Simulation summary

At the DFT (r2SCAN) level, La$_{3}$Ni$_{2}$ (R$\bar{3}$c) shows a reflectance at a wavelength of 450 nm of 57 %, a reflectance at a wavelength of 550 nm of 55 %, a reflectance at a wavelength of 633 nm of 58 % and a reflectance at a wavelength of 650 nm of 58 %.

According to DFT (r2SCAN), TiGaAl (I4$_{1}$/amd) has a reflectance at a wavelength of 450 nm of 46 %, a reflectance at a wavelength of 550 nm of 54 %, a reflectance at a wavelength of 633 nm of 54 % and a reflectance at a wavelength of 650 nm of 54 %.

At the DFT (r2SCAN) level, La$_{2}$Pt$_{3}$CuSn$_{4}$ (P$\bar{4}$m2) shows a reflectance at a wavelength of 450 nm of 39 %, a reflectance at a wavelength of 550 nm of 51 %, a reflectance at a wavelength of 633 nm of 49 % and a reflectance at a wavelength of 650 nm of 49 %.

According to DFT (r2SCAN), Zr$_{3}$CuAl$_{3}$Ge$_{2}$ (P$\bar{6}$2m) has a reflectance at a wavelength of 450 nm of 51 %, a reflectance at a wavelength of 550 nm of 56 %, a reflectance at a wavelength of 633 nm of 53 % and a reflectance at a wavelength of 650 nm of 54 %.

At the DFT (r2SCAN) level, TaCo$_{3}$ (R$\bar{3}$m) shows a reflectance at a wavelength of 450 nm of 63 %, a reflectance at a wavelength of 550 nm of 61 %, a reflectance at a wavelength of 633 nm of 57 % and a reflectance at a wavelength of 650 nm of 58 %.

According to DFT (r2SCAN), ordered Ca$_{3}$In$_{0.5}$Ga$_{0.5}$ (I4/mmm) has a reflectance at a wavelength of 450 nm of 46 %, a reflectance at a wavelength of 550 nm of 67 %, a reflectance at a wavelength of 633 nm of 74 % and a reflectance at a wavelength of 650 nm of 75 %.

At the DFT (r2SCAN) level, RhGe$_{2}$ (I4/mcm) shows a reflectance at a wavelength of 450 nm of 47 %, a reflectance at a wavelength of 550 nm of 51 %, a reflectance at a wavelength of 633 nm of 56 % and a reflectance at a wavelength of 650 nm of 57 %.

According to DFT (r2SCAN), TaFe$_{2}$Rh (P4/mmm) has a reflectance at a wavelength of 450 nm of 63 %, a reflectance at a wavelength of 550 nm of 58 %, a reflectance at a wavelength of 633 nm of 56 % and a reflectance at a wavelength of 650 nm of 55 %.

According to DFT (r2SCAN), ScMg$_{8}$Au$_{6}$ (R$\bar{3}$) has a reflectance at a wavelength of 450 nm of 65 %, a reflectance at a wavelength of 550 nm of 62 %, a reflectance at a wavelength of 633 nm of 56 % and a reflectance at a wavelength of 650 nm of 56 %.

At the DFT (r2SCAN) level, AgGa$_{4}$Sn (C2/m) shows a reflectance at a wavelength of 450 nm of 80 %, a reflectance at a wavelength of 550 nm of 79 %, a reflectance at a wavelength of 633 nm of 80 % and a reflectance at a wavelength of 650 nm of 80 %.

According to DFT (r2SCAN), ordered Sr$_{0.5}$Ca$_{0.5}$Ag (Amm2) has a reflectance at a wavelength of 450 nm of 63 %, a reflectance at a wavelength of 550 nm of 65 %, a reflectance at a wavelength of 633 nm of 69 % and a reflectance at a wavelength of 650 nm of 69 %.

At the DFT (r2SCAN) level, Ru$_{4}$AlGe$_{3}$ (P4/mmm) shows a reflectance at a wavelength of 450 nm of 50 %, a reflectance at a wavelength of 550 nm of 44 %, a reflectance at a wavelength of 633 nm of 41 % and a reflectance at a wavelength of 650 nm of 41 %.

According to DFT (r2SCAN), Zr$_{2}$VNi$_{9}$ (P4/mmm) has a reflectance at a wavelength of 450 nm of 65 %, a reflectance at a wavelength of 550 nm of 65 %, a reflectance at a wavelength of 633 nm of 65 % and a reflectance at a wavelength of 650 nm of 65 %.

At the DFT (r2SCAN) level, Y$_{2}$Mo$_{2}$Si$_{2}$C (C2/m) shows a reflectance at a wavelength of 450 nm of 48 %, a reflectance at a wavelength of 550 nm of 50 %, a reflectance at a wavelength of 633 nm of 50 % and a reflectance at a wavelength of 650 nm of 50 %.

According to DFT (r2SCAN), LaGeSi (I$\bar{4}$m2) has a reflectance at a wavelength of 450 nm of 49 %, a reflectance at a wavelength of 550 nm of 55 %, a reflectance at a wavelength of 633 nm of 62 % and a reflectance at a wavelength of 650 nm of 62 %.

According to DFT (r2SCAN), BaAg2ZnGa (Imm2) has a reflectance at a wavelength of 450 nm of 65 %, a reflectance at a wavelength of 550 nm of 69 %, a reflectance at a wavelength of 633 nm of 66 % and a reflectance at a wavelength of 650 nm of 66 %.

At the DFT (r2SCAN) level, Sn$_{3}$SbAs$_{4}$ (Cmmm) shows a reflectance at a wavelength of 450 nm of 82 %, a reflectance at a wavelength of 550 nm of 79 %, a reflectance at a wavelength of 633 nm of 79 % and a reflectance at a wavelength of 650 nm of 78 %.

According to DFT (r2SCAN), CaNi$_{2}$Rh$_{3}$ (P6/mmm) has a reflectance at a wavelength of 450 nm of 70 %, a reflectance at a wavelength of 550 nm of 70 %, a reflectance at a wavelength of 633 nm of 70 % and a reflectance at a wavelength of 650 nm of 71 %.

According to DFT (r2SCAN), Ba$_{6}$Au$_{5}$As (Immm) has a reflectance at a wavelength of 450 nm of 27 %, a reflectance at a wavelength of 550 nm of 40 %, a reflectance at a wavelength of 633 nm of 47 % and a reflectance at a wavelength of 650 nm of 49 %.

According to DFT (r2SCAN), BaMgIrIn$_{2}$ (P4/mmm) has a reflectance at a wavelength of 450 nm of 50 %, a reflectance at a wavelength of 550 nm of 47 %, a reflectance at a wavelength of 633 nm of 45 % and a reflectance at a wavelength of 650 nm of 45 %.

According to DFT (r2SCAN), Sc$_{3}$Hf$_{2}$Zn$_{3}$ (Immm) has a reflectance at a wavelength of 450 nm of 50 %, a reflectance at a wavelength of 550 nm of 51 %, a reflectance at a wavelength of 633 nm of 51 % and a reflectance at a wavelength of 650 nm of 51 %.

At the DFT (r2SCAN) level, YTaRu$_{2}$ (Fm$\bar{3}$m) shows a reflectance at a wavelength of 450 nm of 51 %, a reflectance at a wavelength of 550 nm of 48 %, a reflectance at a wavelength of 633 nm of 54 % and a reflectance at a wavelength of 650 nm of 56 %.

According to DFT (r2SCAN), Ti$_{4}$C$_{2}$AsTe (P$\bar{6}$m2) has a reflectance at a wavelength of 450 nm of 41 %, a reflectance at a wavelength of 550 nm of 43 %, a reflectance at a wavelength of 633 nm of 45 % and a reflectance at a wavelength of 650 nm of 45 %.

According to r²SCAN+rVV10, Ag$_{4}$SbTe$_{4}$ (C2/m) has a reflectance at a wavelength of 450 nm of 57 %, a reflectance at a wavelength of 550 nm of 51 %, a reflectance at a wavelength of 633 nm of 44 % and a reflectance at a wavelength of 650 nm of 44 %.

According to DFT (r2SCAN), CePt4P2 (Pnma) has a reflectance at a wavelength of 450 nm of 43 %, a reflectance at a wavelength of 550 nm of 48 %, a reflectance at a wavelength of 633 nm of 50 % and a reflectance at a wavelength of 650 nm of 51 %.

At the DFT (r2SCAN) level, Sc$_{2}$RuPt (Fm$\bar{3}$m) shows a reflectance at a wavelength of 450 nm of 36 %, a reflectance at a wavelength of 550 nm of 40 %, a reflectance at a wavelength of 633 nm of 57 % and a reflectance at a wavelength of 650 nm of 60 %.

At the r²SCAN+rVV10 level, La$_{6}$RuIr$_{2}$Cl$_{3}$ (C2/m) shows a reflectance at a wavelength of 450 nm of 35 %, a reflectance at a wavelength of 550 nm of 30 %, a reflectance at a wavelength of 633 nm of 35 % and a reflectance at a wavelength of 650 nm of 36 %.

At the DFT (r2SCAN) level, Fe$_{2}$NbSn (Fm$\bar{3}$m) shows a reflectance at a wavelength of 450 nm of 53 %, a reflectance at a wavelength of 550 nm of 47 %, a reflectance at a wavelength of 633 nm of 51 % and a reflectance at a wavelength of 650 nm of 52 %.

At the DFT (r2SCAN) level, Hf$_{2}$C (Pnma) shows a reflectance at a wavelength of 450 nm of 35 %, a reflectance at a wavelength of 550 nm of 36 %, a reflectance at a wavelength of 633 nm of 41 % and a reflectance at a wavelength of 650 nm of 43 %.

According to DFT (r2SCAN), CaAu$_{8}$Zn$_{2}$ (C2/m) has a reflectance at a wavelength of 450 nm of 65 %, a reflectance at a wavelength of 550 nm of 71 %, a reflectance at a wavelength of 633 nm of 73 % and a reflectance at a wavelength of 650 nm of 73 %.

At the DFT (r2SCAN) level, HfPdAu (I4mm) shows a reflectance at a wavelength of 450 nm of 44 %, a reflectance at a wavelength of 550 nm of 41 %, a reflectance at a wavelength of 633 nm of 34 % and a reflectance at a wavelength of 650 nm of 33 %.

At the DFT (r2SCAN) level, Hf3AgN (Cmcm) shows a reflectance at a wavelength of 450 nm of 46 %, a reflectance at a wavelength of 550 nm of 54 %, a reflectance at a wavelength of 633 nm of 50 % and a reflectance at a wavelength of 650 nm of 50 %.